formula & symmetry & functional & remark & result \\
\hline
In2Te & R-3m & DFT (PBEsol) & - & cell volume (hexagonal axes, Z = 6) 534.4 Å³ \\
CuPt-ordered Ga$_{2}$PAs & No. 160 & MACE-MPA-0 (machine-learned potential) & - & unit cell volume (hexagonal axes) 266.5 Å³; number of formula units Z 3 \\
V$_{3}$Ru$_{4}$Si & No. 166 & r2SCAN meta-GGA & - & conventional cell volume (hexagonal axes, 24 atoms) 313.7 Å³; volume per atom 13.07 Å³ \\
C10H8N2 & P21/c & r2SCAN+D3(BJ) & - & unit-cell volume (Z = 2) 406.1 Å³ \\
CrSb$_{2}$ & No. 34 & DFT (PBEsol) & - & volume of the unit cell (Z = 2) 131.6 Å³; volume per atom 21.93 Å³ \\
RbPtSi & P4/nmm & vdW-DF3-opt2 & - & conventional cell volume 190.4 Å³; number of atoms in the cell 6 \\
B$_{3}$Al$_{2}$As$_{4}$Sb & No. 160 & TM & - & cell volume (hexagonal axes) 536.8 Å³; number of atoms in the cell 30 \\
CoNiAs$_{2}$ & No. 58 & DFT (PBE) & - & unit cell volume (Z = 2) 113.0 Å³; volume per atom 14.12 Å³ \\
PtS$_{2}$ & No. 186 & r2SCAN+D3(BJ) & - & unit cell volume 114.9 Å³; number of formula units Z 2; volume per atom 19.15 Å³ \\
ordered Sn$_{0.5}$Si$_{0.5}$C & No. 160 & PBE+D3 & - & unit cell volume (hexagonal axes) 166.7 Å³; number of atoms in the cell 12 \\
Mg$_{2}$CdHgZnS$_{5}$ & No. 8 & HSE06 hybrid DFT & - & conventional cell volume 464.6 Å³; number of formula units Z 2 \\
Y$_{2}$CuGaGe$_{2}$ & No. 187 & r2SCAN meta-GGA & - & cell volume (6 atoms) 120.0 Å³ \\
TlInCl$_{2}$ & No. 11 & r2SCAN+rVV10 & - & conventional cell volume (8 atoms) 231.4 Å³; volume per atom 28.93 Å³ \\
Ca2TiMnO6 & P4/mmm & DFT-LDA & not the ground state & cell volume V (10 atoms) 105.1 Å³ \\
Cu$_{2}$SrCaMg$_{2}$Si$_{2}$N$_{6}$ & No. 5 & r2SCAN meta-GGA & - & cell volume 340.4 Å³; number of formula units Z 2 \\
C5H4N2O3S2 & P-1 & rVV10 & - & unit cell volume 348.7 Å³; number of formula units Z 2 \\
MgI$_{2}$O$_{6}$ & No. 143 & PET-OMAD-S+D3(BJ) (machine-learned potential) & doubtful: it relaxed to a cell whose proportions differ from the given one's by over 8% & conventional cell volume 114.6 Å³; number of atoms in the cell 9 \\
Mg$_{2}$Cd$_{2}$SSe$_{3}$ & No. 156 & WC & - & cell volume V 209.6 Å³; number of formula units Z 1 \\
CdPbAsCl & No. 156 & rev-vdW-DF2 & - & unit cell volume (Z = 2) 219.7 Å³; volume per atom 27.46 Å³ \\
MnIn2PaO6 & R3 & r2SCAN+U & - & volume of the conventional unit cell (hexagonal axes, Z = 3) 405.0 Å³ \\
Cd2OS & Pmn21 & HSE06 hybrid DFT & - & cell volume (8 atoms) 161.5 Å³ \\
Al2SiCN2 & Cmc21 & HSE06 hybrid DFT & - & unit-cell volume 248.6 Å³; number of formula units Z 4 \\
FeRuGa & No. 11 & MACE-MPA-0 (machine-learned potential) & - & volume of the unit cell (6 atoms) 80.93 Å³ \\
Ti6AsPO & Cm & WC & - & unit cell volume (Z = 2) 251.8 Å³; volume per atom 13.99 Å³ \\